{"formula": "rhombohedral Ga2Al2NP3", "sg": "R3m, rhombohedral", "case": "(11-20) surface, 5.5 Å film", "xc": "r2SCAN", "surface EA [eV]": 4.58}